Q: What does DFT (PBEsol) give for Y3Sc2GaN6 [#12]?
A: The conventional cell volume (Z = 2) is 301.7 Å³ and the volume per atom is 12.57 Å³.

Q: What does r2SCAN+rVV10 give for K12(AsO5)(AsO4)3 [#1]?
A: The volume of the conventional unit cell (Z = 1) is 570.2 Å³.

Q: What does r2SCAN+rVV10 give for In(IO3)2(OH)·H2O [#2]?
A: The unit cell volume (Z = 2) is 348.9 Å³.

Q: What does DFT (PBEsol) give for Mg6AuAg [#123]?
A: The unit-cell volume is 153.0 Å³ and the number of atoms in the cell is 8.

Task: estimate the DFT (PBEsol) result for barium dioxide [#141] (remark: doubtful).
Answer: volume of the conventional unit cell 293.7 Å³ and number of formula units Z 4

Q: What does MACE-MPA-0 (machine-learned potential) give for AgAlSnTe4 [#82]?
A: The cell volume V (14 atoms) is 486.3 Å³ and the volume per atom is 34.74 Å³.

Task: estimate the HSEsol result for Na2BiTi2TaO3F12 [#9].
Answer: volume of the unit cell 1205 Å³, number of formula units Z 4 and volume per atom 14.34 Å³

Task: estimate the r2SCAN+D3(BJ)-ATM result for Zn2SnSe4 [#111].
Answer: unit cell volume (Z = 1) 176.0 Å³